{"formula": "Y2Pt3Al4Ge", "sg": "P-4m2", "xc": "r2SCAN meta-GGA", "density of states at the Fermi level [per eV per atom]": 0.50}
{"formula": "Co7Al12", "sg": "P-1", "xc": "r2SCAN meta-GGA", "density of states at the Fermi level [per eV per atom]": 0.32}
{"formula": "BaCaZn3", "sg": "Cmcm", "xc": "r2SCAN meta-GGA", "density of states at the Fermi level [per eV per atom]": 0.80}
{"formula": "PdIrO4", "sg": "P2/m", "xc": "r2SCAN meta-GGA", "density of states at the Fermi level [per eV per atom]": 0.18}
{"formula": "In5Se6", "sg": "C2/m", "xc": "r2SCAN+rVV10", "density of states at the Fermi level [per eV per atom]": 0.21}
{"formula": "Mg6Ag2Zn", "sg": "Immm", "xc": "r2SCAN meta-GGA", "density of states at the Fermi level [per eV per atom]": 0.29}
{"formula": "SrCo2Si2", "sg": "Fddd", "xc": "r2SCAN meta-GGA", "density of states at the Fermi level [per eV per atom]": 0.44}
{"formula": "Sc3Sb2S", "sg": "P-3m1", "xc": "r2SCAN meta-GGA", "density of states at the Fermi level [per eV per atom]": 0.32}
{"formula": "Y3Pd2Ge4", "sg": "C2/m", "xc": "r2SCAN meta-GGA", "density of states at the Fermi level [per eV per atom]": 0.32}
{"formula": "PdGeTe", "sg": "Pca21", "xc": "r2SCAN meta-GGA", "density of states at the Fermi level [per eV per atom]": 0.14}
{"formula": "La6Zn7", "sg": "R-3m", "xc": "r2SCAN meta-GGA", "density of states at the Fermi level [per eV per atom]": 0.85}
{"formula": "W3Al4Ge2", "sg": "C2", "xc": "r2SCAN meta-GGA", "density of states at the Fermi level [per eV per atom]": 0.28}
{"formula": "Zr3Si", "sg": "I4/mmm", "xc": "r2SCAN meta-GGA", "density of states at the Fermi level [per eV per atom]": 0.83}
{"formula": "Ca5In4Sb5", "sg": "P4nc", "xc": "r2SCAN+rVV10", "density of states at the Fermi level [per eV per atom]": 0.60}